{"formula": "PuBr3-type DyCl3(010) on a tetragonal Bi2O2Se(103) substrate", "xc": "r2SCAN+rVV10", "work per unit area to separate the interface into two free surfaces [J m⁻²]": 0.285, "smallest cross-interface atomic separation [Å]": 3.40, "interface dipole potential step ΔV [eV]": -0.0989}
{"formula": "L12 VIr3(110) on a fcc Cu(111) substrate, coincidence cell 3", "xc": "r2SCAN+rVV10", "work per unit area to separate the interface into two free surfaces [J m⁻²]": 4.10, "smallest cross-interface atomic separation [Å]": 2.45, "contact potential difference Φ(VIr3) − Φ(Cu) [eV]": -0.237}
{"formula": "cubic PbSe(111) on a tetragonal TeO2(110) substrate", "xc": "r2SCAN+rVV10", "work per unit area to separate the interface into two free surfaces [J m⁻²]": 0.75, "smallest cross-interface atomic separation [Å]": 2.30, "interface dipole potential step ΔV [eV]": 0.29}
{"formula": "half-Heusler TaRuSb(100) on an α-Mg3Sb2(10-11) substrate", "xc": "r2SCAN+rVV10", "work per unit area to separate the interface into two free surfaces [J m⁻²]": 1.62, "smallest cross-interface atomic separation [Å]": 2.64, "interface dipole potential step ΔV [eV]": 0.669}
{"formula": "monoclinic Ga2O3(100) on a rhombohedral LiRhO2(10-14) substrate", "xc": "r2SCAN+rVV10", "work per unit area to separate the interface into two free surfaces [J m⁻²]": 2.51, "smallest cross-interface atomic separation [Å]": 1.98, "interface dipole potential step ΔV [eV]": 0.236}
{"formula": "Pm-3m TmAu(100) on P4/mmm CoPt(001)", "xc": "r2SCAN+rVV10", "work per unit area to separate the interface into two free surfaces [J m⁻²]": 4.35, "smallest cross-interface atomic separation [Å]": 2.56, "contact potential difference Φ(TmAu) − Φ(CoPt) [eV]": -1.79}
{"formula": "Tl(0001)/Mo2N(101) (anti-anatase type)", "xc": "r2SCAN+rVV10", "reversible work per unit area to separate the interface into two free surfaces [J m⁻²]": 1.63, "work of adhesion (capped at twice the metal surface energy) [J m⁻²]": 0.938, "angle of contact [deg]": 0, "equilibrium interfacial distance d0 [Å]": 2.09}
{"formula": "R-3m Bi(01-12) on Pnma PtSi(101)", "xc": "r2SCAN+rVV10", "work per unit area to separate the interface into two free surfaces [J m⁻²]": 1.46, "smallest cross-interface atomic separation [Å]": 2.76, "contact potential difference Φ(Bi) − Φ(PtSi) [eV]": -1.06}
{"formula": "h-YInO3(11-20) on a cubic ZnSe(110) substrate", "xc": "r2SCAN+rVV10", "work per unit area to separate the interface into two free surfaces [J m⁻²]": 0.777, "smallest cross-interface atomic separation [Å]": 1.96, "interface dipole potential step ΔV [eV]": -0.899}
{"formula": "fcc Ag(111) on a monoclinic SrSiO3(10-1) substrate", "xc": "r2SCAN+rVV10", "remark": "this method failed a lab check: work of separation", "work per unit area to separate the interface into two free surfaces [J m⁻²]": 0.574}
{"formula": "antiperovskite Na3OCl(100) on a sodalite-type Ca4Al6O13(100) substrate", "xc": "r2SCAN+rVV10", "work per unit area to separate the interface into two free surfaces [J m⁻²]": 1.53, "smallest cross-interface atomic separation [Å]": 1.74, "interface dipole potential step ΔV [eV]": 1.61}
{"formula": "half-Heusler NbFeSb(110) on a cubic La2Hf2O7(110) substrate", "xc": "r2SCAN+rVV10", "work per unit area to separate the interface into two free surfaces [J m⁻²]": 1.21, "smallest cross-interface atomic separation [Å]": 1.85, "interface dipole potential step ΔV [eV]": 1.24}
{"formula": "hexagonal Nb3Te4(10-10) on a fcc Au(111) substrate", "xc": "r2SCAN+rVV10", "work per unit area to separate the interface into two free surfaces [J m⁻²]": 1.36, "smallest cross-interface atomic separation [Å]": 2.71, "contact potential difference Φ(Nb3Te4) − Φ(Au) [eV]": -1.66}
{"formula": "P-4m2 InGaP2(100) [zincblende (110)] on Pm-3m SrTiO3(100), fit 4", "xc": "r2SCAN+rVV10", "work per unit area to separate the interface into two free surfaces [J m⁻²]": 0.831, "smallest cross-interface atomic separation [Å]": 2.24, "interface dipole potential step ΔV [eV]": 0.416}
{"formula": "cubic SiGe(110) on a double perovskite Ca3WO6(001) substrate, coincidence cell 2", "xc": "r2SCAN+rVV10", "work per unit area to separate the interface into two free surfaces [J m⁻²]": 1.60, "smallest cross-interface atomic separation [Å]": 1.68, "interface dipole potential step ΔV [eV]": 2.81}
{"formula": "trigonal SrMg2Bi2(0001) on a hexagonal MoSe2(0001) substrate", "xc": "r2SCAN+rVV10", "work per unit area to separate the interface into two free surfaces [J m⁻²]": 0.39, "smallest cross-interface atomic separation [Å]": 2.90}